{"compound": "Sc₅Hf₃N₈", "space_group": "R3̄m, No. 166", "method": "DFT-r2SCAN", "phonon free energy at 50 K [meV/atom]": 68, "phonon free energy at 100 K [meV/atom]": 67, "phonon free energy at 200 K [meV/atom]": 60, "phonon free energy at 298 K [meV/atom]": 46, "phonon free energy at 600 K [meV/atom]": -32, "phonon free energy at 1000 K [meV/atom]": -192}
{"compound": "AlGeP(112̄1) surface", "space_group": "P3m1, No. 156", "method": "DFT-r2SCAN", "remark": "may be polar", "surface energy γ [J m-2]": 1.16}